| Formula | Symmetry | Theory | Result |
|---|---|---|---|
| Tl2SrPb2Se4 | C2/m | r2SCAN | unit cell volume 590.3 Å³; number of atoms in the cell 18 |
| NaTlGa2S4 | P4/mcc, #124 | r2SCAN+rVV10 | unit cell volume (16 atoms) 345.3 Å³; volume per atom 21.58 Å³ |